According to VASP (HSE06 single points, Freysoldt), Y2O3 containing an isolated tin atom at chemical potential Δμ(O) = −3 eV has a thermal ionization energy of the first trapped electron of 1.35 eV, an E_rel (first electron) of 1.42 eV, an optical trap depth E_opt for the first electron of 2.77 eV and an E_bind of 0.000 eV.
At the DFT code (r2SCAN, Freysoldt) level, threefold-coordinated oxygen vacancy in polar HfO2 at Δμ(O) = −2 eV shows a thermal ionization energy of the first trapped electron of 2.23 eV, an E_rel (first electron) of 1.04 eV, an effective U of 0.528 eV and an E_bind of 0.000 eV.